Calculated properties

| crystal | space group | case | method | remark | result |
|---|---|---|---|---|---|
| HfO7N2 | R-3, rhombohedral | - | r²SCAN+rVV10 | - | energy of formation -1.3 eV/atom |
| olivine-type InLiSiO4 | - | - | DFT-HSE06 | - | calculated band gap 5.1 eV |
| Ti-Nb-Ru compound TiNbRu2 | Cmcm, orthorhombic | - | PET-OMat-S (machine-learned potential) | - | lowest optical phonon at the zone centre (negative if imaginary) 118.7 cm⁻¹ |
| Sr-Ru-Zn-Ga compound SrRuZn2Ga | P4/mmm, tetragonal | - | DFT-r2SCAN | - | elastic constant (C11) 194 GPa; elastic constant (C12) 16.7 GPa; elastic constant (C13) 11.4 GPa; elastic constant (C33) 233 GPa; elastic constant (C44) 6.6 GPa; elastic constant (C66) 8.1 GPa |
| TiAl3-type InPd3 | I4/mmm, tetragonal | at 5 gigapascals | WC | - | density of states within about 0.2 eV of the Fermi level 0.427 states/eV per atom; mean Fermi velocity 6.163 10⁵ m/s |
| Ti2.5V2.5Te4 | I4/m, tetragonal | substitutionally disordered alloy | DFT-r2SCAN | - | mixing energy 40.6 meV/atom; interaction parameter 0.293 eV per shared site; density 6.17 g/cm³; volume above Vegard's law 0.3 % |
| Im-3m Cs(100) on Fm-3m LaP(100) | - | - | r²SCAN+rVV10 | this method failed a lab check: work of separation | work of separation 0.42 J/m² |
| Hg2CuBSe4 | I-4, tetragonal | point defect V_Cu | a hydrogen-like model (on r²SCAN's band mass) | a hydrogen-like estimate | defect's acceptor level by HSE06, above the valence-band top 0.02 eV; defect's deepest level by HSE06, from the nearer band edge 0.02 eV |